| Formula | Space group | Method | Maximum polar LO phonon wavenumber [cm⁻¹] |
|---|---|---|---|
| sulvanite-type copper vanadium selenide | - | DFT (r2SCAN) | 353 |
| NbS₂F₂ | P-1, no. 2 | r²SCAN and r²SCAN+rVV10 | 594 |